Calculations on PuHfCl₆ (space group C2/m) with r²SCAN+rVV10 yield a mean Bader charge (Pu) of 1.80 e, a mean Bader charge (Hf) of 2.35 e and a mean Bader charge (Cl) of -0.69 e. Calculations on KLi₂SbS₄ (space group I4̄2m) with r²SCAN yield a hole mass (harmonic mean over directions) of 5.067 m_e and a highest zone-centre vibration of the computed cell of 382.9 cm⁻¹. With PBEsol, we obtain for InGa2AlP4 (space group P-42m) a calculated band gap of 1.37 eV. Calculations on Ca₃Au₂Bi₃ (space group Cmcm) with r²SCAN+rVV10 yield a colour CIELAB (L*) of 77, a colour CIELAB (a*) of -2, a colour CIELAB (b*) of 1 and a colour CIELAB (C*) of 2.